Simulation summary

Task: estimate the r2SCAN+rVV10 result for K2NaEuCl6 in R-3m, No. 166.
Answer: total spin moment 6.0 μB per formula unit

Task: estimate the r2SCAN+rVV10 result for ZnCrO4 in Cmcm.
Answer: magnetic moment 0.00 μB/formula unit

Q: What does r2SCAN+U give for Ba2Co(SeO3)3 in P-1, No. 2?
A: The magnetic moment is 0.00 μB/formula unit.

Q: What does HSE06 give for TaVIr2O8 in Immm, No. 71?
A: The magnetic moment per formula unit is 0.00 μB.

Task: estimate the r2SCAN+rVV10 result for RhTaMoO7 in C2.
Answer: magnetic moment 0.00 μB per formula unit

Q: What does PBE give for Sc2Sn in Pnma, No. 62?
A: The magnetic moment per formula unit is 0.00 μB.

Task: estimate the HSE06 result for MnRuNiGa in F-43m, No. 216.
Answer: net magnetic moment 4.50 μB per formula unit

Q: What does PBEsol give for Sc3Rh4Al in P4/mmm?
A: The total magnetic moment per formula unit is 0.00 μB.